DFT-r2SCAN predicts that CoCdS2 (#160) has a bulk modulus of 65 GPa.
DFT-r2SCAN predicts that CoMn11P23N (#1) has a bulk modulus of 111 GPa.
DFT-r2SCAN gives Zn2Au2Y (#139) a bulk modulus of 104 GPa.
DFT-r2SCAN predicts that NaBa3RuO6 (R-3c) has a bulk modulus of 94 GPa.